Compound; Space group; System; Theory; Remark; Result
BrCl2Tb; C2/m; -; r²SCAN+rVV10; -; "me* along b 0.80 m_e; effective mass of electrons at an angle of 2° to [101] 0.82 m_e; effective mass of electrons at an angle of 6° to [10−1] 2.8 m_e"
Cs3F9Ni2Tl; P-3m1; -; r²SCAN+U shifted to the HSE06 gap; -; "refractive index in the long-wavelength limit 1.79; optical dielectric constant 3.21; refractive index at 589 nm 1.82; long-wavelength refractive-index anisotropy 0.045; Δn at 589 nm 0.060; energy at which direct absorption first reaches 1 per micrometre 1.34 eV"
K2Sn2O3; I213; -; r²SCAN; -; "zz component of the K electric-field-gradient tensor in its principal axis system 0.27 ×10²¹ V/m²; ηQ(K) 0.00; magnitude of CQ(K) 0.395 MHz; highest K NQR frequency 0.198 MHz; zz component of the Sn electric-field-gradient tensor in its principal axis system -21.8 ×10²¹ V/m²; ηQ(Sn) 0.00"
AlFeNa2O12Si4; C2; -; r²SCAN+U; -; min. optical phonon freq. (Γ point) 121 cm^-1
BaOTeZn; P63mc; -; PBEsol, with the gap widened to HSE06's; -; "electronic part of the relative permittivity after widening the bandgap to that of HSE06 5.5; ε_static (Eg widened to the HSE06 value) 12.4"
VPd3; Pm-3m; +1.6% biaxial strain in the (111) plane; MEAM (force field); not the ground state; min. optical phonon freq. at Γ (imag. as negative) 133.6 cm^-1
C2InSY4; P-6m2; -; r²SCAN; -; "mean Bader charge on yttrium atoms 1.80 e; mean Bader charge on indium atoms -1.11 e; mean Bader charge on carbon atoms -2.31 e; mean Bader charge on sulfur atoms -1.46 e"
NaBC6H3F5; P21; n-type carriers; r²SCAN + SOC; -; "thermopower S with 1e+18 carriers/cm³ at 300 K -450 μV K⁻¹; thermopower S with 1e+19 carriers/cm³ at 300 K -256 μV K⁻¹; thermopower S with 1e+20 carriers/cm³ at 300 K -93 μV K⁻¹"